Task: estimate the PET-MAD-S 1.6+D3(BJ) (machine-learned potential) result for GaAl₃N₄ (Amm2, orthorhombic).
Answer: unit cell volume (16 atoms) 169.2 Å³

Task: estimate the r²SCAN+rVV10 result for GeI₂ (P6₃mc, hexagonal).
Answer: unit cell volume 213.8 Å³ and number of atoms in the cell 6